GGA-PBEsol gives CaO6Ru2Sr (Imm2, #44) a cell volume (20 atoms) of 231.8 Å³. r²SCAN gives InNiRhSc (Imm2, #44) a cell volume (Z = 2) of 126.8 Å³. SevenNet-l3i5 (machine-learned potential) gives CoPd (Pmma, #51) a cell volume (4 atoms) of 53.92 Å³. GGA-PBEsol gives SnWO5 (Amm2) a cell volume (14 atoms) of 195.7 Å³.